Computed values

amorphous La0.36Hf0.35Zr0.29O1.32N0.33 by r2SCAN+rVV10 (remark: a learned potential made the glass) → dens. 7.077 g/cc, elastic modulus (E) 112 GPa, avg. CN of cations 6.15, mean bond length 2.271 Å, energy of formation -3.28 eV/atom
TlLiNaF5 [No. 15] by r2SCAN meta-GGA → energy offset between the first and second valence bands 0.00 eV
scheelite-type gadolinium vanadate, inner-shell 1s electrons of O atoms, reference: IrO2, in space group 136 by r2SCAN meta-GGA → core-level binding energy referenced to the VBM 527.76 eV, BE shift -2.24 eV, initial-state BE shift -3.38 eV, screening contribution to ΔE_B 1.14 eV
Zn3LaAs3 [No. 194] by HSE06 hybrid DFT → computed smallest valence-to-conduction band separation at the same k-point 1.24 eV, computed E_gap with SO coupling 0.48 eV
CsMnF4·2H2O [No. 15] by r2SCAN+U → effective hole mass along a direction tilted 13° from the normal to the a–b plane 10 m_e, m_h* (13° from a) 17 m_e, hole effective mass along [010] 31 m_e
Fm-3m Pt(111) on Fm-3m Li2O(111) by r2SCAN+rVV10 with HSE06 band edges (remark: this method failed a lab check: a barrier's change between two metals on one substrate) → n-SBH 5.37 eV, p-SBH 1.29 eV
KBaBr3 [R-3] by diffusion Monte Carlo on cohesion (with LDA's fixed nodes) → E_coh (DMC) 3.69 eV/atom
Al2SiTe [No. 122], Te vacancy, under the most favorable growth conditions for the defect by r2SCAN+rVV10 with HSE06 band edges → charge-state +2 formation energy (E_F at the VB maximum) 1.90 eV, charge-state +1 formation energy (E_F at the VB maximum) 2.49 eV, charge-state 0 formation energy (E_F at the VB maximum) 3.09 eV
GdRbO2 [No. 166] by r2SCAN meta-GGA → convex hull distance ΔE_hull 0.0 meV/atom, cohesive energy of the solid 5.48 eV/atom, crystallographic density D_x 6.44 g/cc
Al3Ni2Ti [No. 123] by HISS → near-Fermi-level density of states (DOS, window half-width ≈ 0.4 eV) 0.340 states/eV per atom
Ru3Co [No. 194] by DFT-LDA → computed band-gap energy 0.0 eV
HfSc3Sb2C2 [No. 156] by HSE06 hybrid DFT → near-Fermi-level density of states (DOS, window half-width ≈ 0.2 eV) 0.420 states/eV per atom